Crystal; Space group; Method; Remark; Result
TiCu2Al/cadmium selenide (0001) contact; -; r2SCAN with HSE06 band edges; this method failed its lab check; "Schottky barrier Φn -0.41 eV; Schottky barrier Φp 1.83 eV"
Pt8AuB5; C2/m; r2SCAN; -; "R at λ = 450 nm 49 %; R at λ = 550 nm 50 %; R at λ = 633 nm 52 %; R at λ = 650 nm 52 %"
Y2CoS2O14Te2; P-1, #2; r2SCAN+U; -; "Bader partial charge averaged over Y sites 2.36 e; Bader partial charge averaged over Co sites 1.45 e; Bader partial charge averaged over Te sites 2.41 e; Bader partial charge averaged over S sites 4.11 e; Bader partial charge averaged over O sites -1.37 e"
AuMgSrGe2; I-4m2, #119; r2SCAN; -; product of resistivity and electron mean free path along the least favourable axis 21.7 ×10⁻¹⁶ Ω m²